DFT results

compound	space group	method	result
MgNb5Rh6	P2/m, no. 10	DFT-r2SCAN	volume of the unit cell (Z = 1) 187.4 Å³
cubic inverse perovskite Ca3GeO	-	DFT-r2SCAN	volume of the unit cell 104.1 Å³; number of formula units Z 1; volume per atom 20.82 Å³
LaPt6	R-3m	r2SCAN+rVV10	volume of the unit cell (hexagonal axes, Z = 9) 1157 Å³
Li4Ba2Cd4SiGe3	Cm	PET-OMat-S (machine-learned potential)	volume of the unit cell (28 atoms) 648.6 Å³
MgLa2N2	I4/mmm	PET-OMat-S (machine-learned potential)	volume of the unit cell (10 atoms) 196.1 Å³
B11 TiAu	-	DFT-r2SCAN	volume of the unit cell (4 atoms) 67.32 Å³; volume per atom 16.83 Å³
Y3Fe	Cmcm, no. 63	DFT-r2SCAN	volume of the unit cell 436.2 Å³; number of atoms in the cell 16
HfZr	P-6m2, no. 187	DFT-r2SCAN	volume of the unit cell 45.84 Å³; number of formula units Z 1